Simulation summary

GaIn4P2As3 (Imm2) was studied in SOGGA11, where its lowest zone-center optical phonon frequency (negative if imaginary) equals 24.23 cm^-1.
the Sr-Ca-Pt-Zn compound SrCaPt3Zn (R3m) (under 20 GPa) was studied in PET-OMAD-S (machine-learned potential), where its lowest zone-center optical phonon frequency (negative if imaginary) equals 83.98 cm^-1.
AlB2-type yttrium disilicide (uniaxial strain ε = +3.6% along [1-100]) was studied in DFT (r2SCAN), where its lowest zone-center optical phonon frequency (negative if imaginary) equals 132.6 cm^-1.
Within MACE-MPA-0 (machine-learned potential), LuCuOS (R-3m) is found to have a lowest zone-center optical phonon frequency (negative if imaginary) of 82.25 cm^-1.
Sn (elemental tin) (C2/m) was studied in DFT (PBEsol) (remark: metallic, and in good metals electrons carry most of the heat; the lattice part leaves out scattering by electrons, so may be too high), where its lowest zone-center optical phonon frequency (negative if imaginary) equals 19.94 cm^-1, its κ_l,avg (300 K) equals 4.840 W/(m K) and its average κ_L at 300 K (isotopically pure) equals 4.944 W/(m K). Experiment gives Sn (I41/amd) a thermal conductivity of 65.7 W/(m K) (291 K).
BaRhO2 (Cmcm) was studied in MACE-MPA-0 (machine-learned potential), where its lowest zone-center optical phonon frequency (negative if imaginary) equals -31.48 cm^-1.
Al2B4N3P3 (C222) (+1.5% uniaxial strain along [100]) was studied in DFT (r2SCAN), where its lowest zone-center optical phonon frequency (negative if imaginary) equals 184.0 cm^-1, its κ_l,avg (300 K) equals 28.70 W/(m K) and its average κ_L at 300 K (isotopically pure) equals 28.95 W/(m K).
BaNi2P2 (I4/mmm) was studied in DFT (PBEsol), where its lowest zone-center optical phonon frequency (negative if imaginary) equals 101.8 cm^-1.
LaAuSO2 (P2_1) ((001) plane strained biaxially by -2.4%) was studied in hybrid DFT (HSE06), where its lowest zone-center optical phonon frequency (negative if imaginary) equals 50.02 cm^-1.
Within DFT (PBEsol), the Ni-Zn-Al compound Ni4Zn3Al (I4/mmm) (same cell size and shape as Pt4Zn3Al) is found to have a lowest zone-center optical phonon frequency (negative if imaginary) of 101.7 cm^-1.
BaMgZrSe4 (barium magnesium zirconium selenide) (P4/nbm) was studied in DFT (PBEsol), where its lowest zone-center optical phonon frequency (negative if imaginary) equals 32.45 cm^-1, its ⟨ε_∞⟩ equals 5.485, its n_∞ (orientational average) equals 2.342 and its birefringence (n_e − n_o) equals -0.086.
HfSi2 (P6222) was studied in DFT (PBEsol), where its lowest zone-center optical phonon frequency (negative if imaginary) equals 99.44 cm^-1.